Computed values

Formula; Symmetry; Case; Method; Remark; Result; expt.
C₆H₄KNO₃; P2₁/c; -; r²SCAN+rVV10; -; "principal EFG component Vzz at the K site 1.52 ×10²¹ V/m²; (Vxx − Vyy)/Vzz at the K site 0.76; magnitude of the K quadrupole coupling constant 2.22 MHz; highest NQR transition frequency for K 1.21 MHz; principal EFG component Vzz at the N site -2.23 ×10²¹ V/m²; (Vxx − Vyy)/Vzz at the N site 0.97"; -
B2 Ru3 Yb1; P6/mmm; -; r²SCAN; -; "imaginary part of the interband dielectric function at 3 eV 12; imaginary part of the interband dielectric function at 5 eV 7.8"; -
NbRh3; Pm-3m; +3% biaxial strain in the (110) plane; WC; -; wavenumber of the lowest-lying optical phonon at the Brillouin zone centre (negative if imaginary) 102.3 cm^-1; -
Al3 As2 Ga1 P1 Sb1; Pm; +0.5% (001) biaxial strain; r²SCAN; -; wavenumber of the lowest-lying optical phonon at the Brillouin zone centre (negative if imaginary) 59.86 cm^-1; -
Ca3 Co2 O14 Si4; C2/c; -; HSE; -; "magnitude of the largest Co magnetic moment within atomic spheres 3.02 Bohr magnetons; magnitude of the largest O magnetic moment within atomic spheres 0.17 Bohr magnetons"; -
Ag3 S4 V1; Pmn2₁; -; r²SCAN shifted to the HSE06 gap; -; "a-axis refractive index at 589 nm 3.64; refractive index along the b axis at 589 nm 3.33; c-axis refractive index at 589 nm 4.40"; -
Li8 Nb7 O24 Ta1; R3; -; r²SCAN; -; "elastic compliance sum S11 + S12 at 0 K 4.52 1/TPa; s13(0 K) -1.25 1/TPa; s33(0 K) 4.88 1/TPa"; -
As1 F4 K1; C2; -0.75% (001) biaxial strain; GGA-PBEsol; -; "wavenumber of the lowest-lying optical phonon at the Brillouin zone centre (negative if imaginary) 76.24 cm^-1; direction-averaged optical dielectric constant 2.240; n_avg (long-wavelength limit, mean over directions) 1.496"; -
CdTe/MgSe₁₋ₓTeₓ (x = 0.6875) heterojunction (substrate: MgSe₀.₃₁₂₅Te₀.₆₈₇₅(110)); -; -; HSE06 + spin-orbit coupling; -; "conduction band offset ΔEc (positive if lower in CdTe) 0.602 eV; valence band offset ΔEv (positive if lower in MgSe₀.₃₁₂₅Te₀.₆₈₇₅) 0.991 eV; calculated band gap Eg of CdTe 1.21 eV; calculated band gap Eg of MgSe₀.₃₁₂₅Te₀.₆₈₇₅ 2.80 eV"; -
Bi2 K3 Pu1 Te6; C2/m; -; r²SCAN+rVV10 shifted to the HSE06 gap; -; "refractive index n (λ → ∞) 2.71; high-frequency relative permittivity 7.34; refractive index at 589 nm 2.97; birefringence Δn at long wavelengths 0.249; birefringence value (Δn) at λ = 589 nm 0.360; photon energy hν at the 1 per micron onset of direct absorption 2.75 eV"; -
Al(001) coating on CaF₂(110); -; -; r²SCAN+rVV10 with HSE06 band edges; -; n-SBH 3.22 eV; -
As1 At1 Au1; P-1; -; r²SCAN+rVV10 shifted to the HSE06 gap; -; "calculated absorption onset relative to the band gap 0.37 eV; photon energy hν at the 10 per micron onset of direct absorption 1.54 eV; α at 589 nm (direct transitions only) 28 per μm; ideal solar cell efficiency for a 0.5 μm thick absorber with direct absorption only 19.9 %"; -
Ti(0001) coating on LaAlO₃(11−20); -; -; r²SCAN+rVV10; "the interface didn't stay intact; this method failed its lab check"; "work of separation 2.48 J/m²; work of adhesion Wad (at most 2γ_metal) 2.48 J/m²; contact angle θ 88 degrees"; -
HfPS; Immm; -; r²SCAN; -; volume per atom 17.7 Å^3/atom; -
monoclinic LaTaO₄ (001) surface; P2₁/c; outermost layer O, subsurface La, from the bulk band edges; HSE; -; valence band maximum below the vacuum level 6.51 eV; -
La1 Rh2 Zn3; P6/mmm; under uniaxial strain of -1% in the [1-100] direction; HSE; -; calculated Eg 0.00 eV; -
Al1 Cu1 Ir2; Fm-3m; -; r²SCAN; -; "density of states N(E) averaged over approximately EF ± 0.2 eV 0.892 states/eV per atom; avg. Fermi velocity vF 4.131 10⁵ m/s"; -
Mg1 S6 Y5; C2/m; -; r²SCAN; -; "mean Bader charge on yttrium atoms 1.72 e; mean Bader charge on magnesium atoms 1.72 e; mean Bader charge on sulfur atoms -1.72 e"; -
F1 La1 S1; P6₃/mmc; -; r²SCAN shifted to the HSE06 gap; -; "refractive index n (λ → ∞) 2.25; high-frequency relative permittivity 5.05; refractive index at 589 nm 2.35; birefringence Δn at long wavelengths 0.039; birefringence value (Δn) at λ = 589 nm 0.058; Abbe no. 16"; F1 La1 S1 (tetragonal, PbFCl type, P4/nmm): refractive index 2.06 (least principal value, immersion)
Lu2 O5 Sr3 Te1; P4/mmm; lattice parameters set to Sr₃Sc₂O₅Te values; HSE; -; calculated Eg 3.07 eV; -
WNiRh; Imm2; -; r²SCAN; -; "plasma energy 5.67 eV; RMS Fermi velocity 4.95 ×10⁵ m/s; figure of merit ρ0λ 7.97 ×10⁻¹⁶ Ω m²; smallest intraband plasma frequency 3.79 eV; largest intraband plasma frequency 7.34 eV; figure of merit ρλ along the optimal transport axis 4.82 ×10⁻¹⁶ Ω m²"; -
RbPb2Cl5; P21/c; -; PBE+D3; -; formation energy from the elements -1.54 eV/atom; -
ErOF; R-3m; holes; r²SCAN + spin-orbit coupling; -; "absolute Seebeck coefficient S(T = 900 K) at doping level N = 1e+18 cm⁻³ 819 uV/K; absolute Seebeck coefficient S(T = 900 K) at doping level N = 1e+19 cm⁻³ 620 uV/K; absolute Seebeck coefficient S(T = 900 K) at doping level N = 1e+20 cm⁻³ 422 uV/K; absolute Seebeck coefficient S(T = 900 K) at doping level N = 1e+21 cm⁻³ 224 uV/K"; -
Hg2 S3 Se3 Zn4; P3m1; +2% strain along the [0001] axis, no transverse cell relaxation; HSE; -; wavenumber of the lowest-lying optical phonon at the Brillouin zone centre (negative if imaginary) 24.41 cm^-1; -